First-principles data

Task: estimate the DFT (r2SCAN) result for Au6HfY2 [C2/m].
Answer: Im ε_inter at ħω = 0.5 eV 82, Im ε_inter at ħω = 0.75 eV 49, Im ε_inter at ħω = 1 eV 30, Im ε_inter at ħω = 1.25 eV 21, Im ε_inter at ħω = 1.5 eV 15 and Im ε_inter at ħω = 2 eV 17

Q: What does DFT (r2SCAN) give for LaY2ScSe4 [P2/m]?
A: The Im ε_inter at ħω = 3 eV is 1.3 and the Im ε_inter at ħω = 5 eV is 6.9.

Q: What does DFT (r2SCAN) give for CuPtY2 [Pmc21]?
A: The real permittivity ε′ at 633 nm is -5.0 and the dielectric loss factor ε″ at 633 nm wavelength is 12.

Q: What does r2SCAN with HSE06 band edges give for F on O's site in Li3NbO4 [I-43m] (site 24g at 0.12 0.12 0.64)?
A: The number of unpaired spins in charge state +1 is 0.00, the number of unpaired spins in charge state 0 is 1 and the number of unpaired spins in charge state -1 is 0.00.

Task: estimate the DFT (r2SCAN) result for YPS [Pnma].
Answer: ⟨V_Bader⟩(Y) 14.1 Å3, ⟨V_Bader⟩(P) 21.1 Å3 and ⟨V_Bader⟩(S) 24.9 Å3

Task: estimate the hybrid DFT (HSE06) result for an O_i center in monoclinic zirconia [P21/c].
Answer: metastable charge-state transition level (−1/−2) referenced to the VBM 2.03 eV and metastable charge-state transition level (−1/−2) under the CBM 3.17 eV

Task: estimate the DFT (r2SCAN) result for ordered Ca2Hg0.5Cd0.5Pb [R-3m].
Answer: unscreened free-electron (Drude) plasma energy 1.53 eV, lowest plasmon energy 9.39 eV, −Re(ε)/Im(ε) at a wavelength of 633 nm 1.0, solar absorptance αs (opaque) 32 %, daylight transmittance of a 10 nm film 38 % and bandwidth of hyperbolic dispersion 0.00 eV

Q: What does r2SCAN with HSE06's shift give for amorphous Si52Sr35Ca13 oxide (remark: a learned potential made the glass)?
A: The computed optical band gap Eg from the Tauc plot is 6.158 eV and the refractive index n at λ = 633 nm is 1.636.